First-principles data

Task: estimate the MACE-MPA-0 (machine-learned potential) result for GeTiCSn (Pmm2) (remark: doubtful: it relaxed to a cell whose proportions differ from the given one's by over 8%).
Answer: unit-cell volume (Z = 1) 78.30 Å³

Task: estimate the PBEsol result for Pt5Cr (Pm).
Answer: unit cell volume 88.12 Å³, number of formula units Z 1 and volume per atom 14.69 Å³

Task: estimate the r²SCAN result for Cu4K4SeS3 (Imm2).
Answer: cell volume V 531.3 Å³, number of formula units Z 2 and volume per atom 22.14 Å³

Q: What does CHGNet 0.3.0+D3(BJ) (machine-learned potential) give for BiOI (bismuthyl iodide) (Pnma)?
A: The conventional cell volume (Z = 4) is 293.9 Å³.

Q: What does r2SCAN+D3(BJ) give for C2H10N2S5 (P2_12_12)?
A: The volume of the conventional unit cell is 501.5 Å³ and the number of atoms in the cell is 38.

Q: What does PBE give for Hg3MgS2O2 (P3m1)?
A: The unit-cell volume is 167.5 Å³ and the number of atoms in the cell is 8.

Task: estimate the r²SCAN result for ZnCuY4 (P4/mmm).
Answer: conventional cell volume 154.0 Å³ and number of formula units Z 1

Task: estimate the r2SCAN+SOC result for Ba2AgCuAs2 (P-6m2).
Answer: conventional cell volume (6 atoms) 159.6 Å³

Q: What does B3LYP give for CeS (cerium monosulfide) (Fm-3m)?
A: The unit cell volume (Z = 4) is 203.4 Å³.

Q: What does r²SCAN give for LiSc3Ga4 (I4/mmm)?
A: The cell volume V is 286.7 Å³, the number of atoms in the cell is 16 and the volume per atom is 17.92 Å³.

Q: What does PBE give for NbP (niobium phosphide) (Fm-3m)?
A: The unit cell volume (Z = 4) is 130.6 Å³.

Task: estimate the r²SCAN result for LaZnSbO (P4/nmm).
Answer: cell volume V (Z = 2) 171.7 Å³